PBEsol run on cubic ZrPtGe (F-43m, No. 216) finished: conventional cell volume = 230.1 Å³, number of formula units Z = 4
TPSS run on tetragonal Ca2ZnN2 (I4/mmm, No. 139) finished: conventional cell volume = 161.9 Å³, number of atoms in the cell = 10
HSE06 run on tetragonal Cs2ZnSiTe4 (I-42m, No. 121) finished: conventional cell volume (16 atoms) = 606.0 Å³, volume per atom = 37.88 Å³
r2SCAN run on hexagonal YPtAs (P-62m, No. 189) finished: conventional cell volume (9 atoms) = 174.1 Å³, volume per atom = 19.34 Å³
PET-OMAD-S (machine-learned potential) run on tetragonal Cu2HgSiS4 (I-42m, No. 121) finished: conventional cell volume (Z = 2) = 299.9 Å³
HSE06 run on Rb2SnCl6 (R-3) finished: conventional cell volume (hexagonal axes) = 824.4 Å³, number of atoms in the cell = 27
r2SCAN run on tetragonal SrCaLi (P4/nmm, No. 129) finished: conventional cell volume (Z = 2) = 249.2 Å³
r2SCAN run on monoclinic Sc3In2Te6 (C2/m, No. 12) finished: conventional cell volume = 693.5 Å³, number of formula units Z = 2, volume per atom = 31.52 Å³